Computed values

r2SCAN+rVV10 predicts that a neutral missing Zn atom in Ti4PdZn (#123) has a change in net magnetic moment per vacancy of 0.00 μB.

r2SCAN+rVV10 gives a neutral missing Zn atom in K4ZnSe3 (#11) a change in net magnetic moment per vacancy of 0.00 μB.

DFT-r2SCAN gives a neutral missing Mn atom in Mn7Ni8Al5 (#160) a change in net magnetic moment per vacancy of 3.46 μB.

DFT-r2SCAN predicts that a neutral missing O atom in Na2ZrTeO6 (#146) has a change in net magnetic moment per vacancy of 0.00 μB.

r2SCAN+rVV10 predicts that a neutral missing Pb atom in Na2Pb2S3 (#12) has a change in net magnetic moment per vacancy of 0.00 μB.

DFT-r2SCAN gives a neutral missing O atom in nordenskiöldine (CaSn(BO3)2) a change in net magnetic moment per vacancy of 0.00 μB.

DFT-r2SCAN predicts that a neutral missing O atom in Cs4BeAl3Ti3O12(AsO4) (#1) has a change in net magnetic moment per vacancy of 0.00 μB.

DFT-r2SCAN predicts that a neutral missing O atom in wolframite-type ScTaO4 (#13) has a change in net magnetic moment per vacancy of 0.00 μB.